{"formula": "Ni3CuPtNb", "sg": "#160", "xc": "r2SCAN meta-GGA", "volume of the unit cell (hexagonal axes) [Å³]": 221.6, "number of formula units Z": 3}
{"formula": "SnPb3S4", "sg": "#12", "xc": "DFT (PBEsol)", "cell volume V (16 atoms) [Å³]": 400.9}
{"formula": "Sn3Co2", "sg": "#167", "xc": "PET-OMat-S (machine-learned potential)", "volume of the unit cell (hexagonal axes, Z = 6) [Å³]": 590.1}
{"formula": "BiZrBaNaO6", "sg": "#129", "xc": "DFT (PBE)", "cell volume V (20 atoms) [Å³]": 298.5, "volume per atom [Å³]": 14.92}
{"formula": "AgMnSbO4F2", "sg": "P21/c", "xc": "r²SCAN+U", "cell volume [Å³]": 416.5, "number of atoms in the cell": 36}
{"formula": "InCuTe2", "sg": "#160", "xc": "DFT (PBEsol)", "cell volume (hexagonal axes, Z = 3) [Å³]": 353.2}
{"formula": "Li3PS4", "sg": "#215", "xc": "DFT-LDA", "unit cell volume (Z = 1) [Å³]": 197.3}
{"formula": "Pt2IrCoSi2", "sg": "#115", "xc": "DFT (PBEsol)", "cell volume (6 atoms) [Å³]": 81.25, "volume per atom [Å³]": 13.54}